Compound  Space group  Functional  Remark  Magnetic moment [μB per formula unit]
GaCu3Sr4O8  No. 139  DFT-r2SCAN  -  0.00
PtPaP  No. 9  DFT-r2SCAN  -  0.00
NaCs  No. 216  DFT-PBE  -  0.00
Be3Mn4Si3O12Se  P-43n  TASK  not the ground state  20.00
Au3Pt  No. 166  r2SCAN+rVV10  -  0.00
SnAu2BaSe4  No. 89  DFT-r2SCAN  -  0.00
Al8CoFe2  No. 12  DFT-r2SCAN  -  0.00
ZnAuTi  No. 99  DFT-r2SCAN  doubtful: two programs disagree under PBEsol; another spin order may be lower  0.93
Li2Rb2GeO4  No. 2  r2SCAN+rVV10  -  0.00
Ba3SnN  P4/mmm  DFT-r2SCAN  -  0.79
Ni4Sc3Y  No. 11  DFT-r2SCAN  -  0.00
Ba2PI2  No. 12  r2SCAN+rVV10  -  0.00